DFT results

Pd4S in P-42_1c, #114 by DFT (r2SCAN) → mean interband ε2 from 800 to 2500 nm 40
HfZr5Si4 in P4/m by DFT (r2SCAN) → mean interband ε2 from 800 to 2500 nm 29
Sc3GeN in Cmcm, #63 by DFT (r2SCAN) → mean interband ε2 from 800 to 2500 nm 14
Bi4Au2Ba3 in C2/m, #12 by r²SCAN+rVV10 → mean interband ε2 from 800 to 2500 nm 17
Cu3MgP2 in C2/m, #12 by DFT (r2SCAN) → mean interband ε2 from 800 to 2500 nm 13
TaWMo6 in P4/mmm by DFT (r2SCAN) → mean interband ε2 from 800 to 2500 nm 34
SnGa6Mg in P4/mmm, #123 by DFT (r2SCAN) → mean interband ε2 from 800 to 2500 nm 101
Hf6C5 in C2/m, #12 by DFT (r2SCAN) → mean interband ε2 from 800 to 2500 nm 16
SnAl4Au3La2 in P-4m2, #115 by DFT (r2SCAN) → mean interband ε2 from 800 to 2500 nm 27
CoCaB in P4/nmm, #129 by r²SCAN+rVV10 → mean interband ε2 from 800 to 2500 nm 29
C14 HfFe2 in P63/mmc by DFT (r2SCAN) → mean interband ε2 from 800 to 2500 nm 38
AgPt6B3 in Cm, #8 by DFT (r2SCAN) → mean interband ε2 from 800 to 2500 nm 53
Ir2NdGe2 in P4/nmm, #129 by DFT (r2SCAN) → mean interband ε2 from 800 to 2500 nm 32
AlInAu6Sr2 in C2/m, #12 by DFT (r2SCAN) → mean interband ε2 from 800 to 2500 nm 37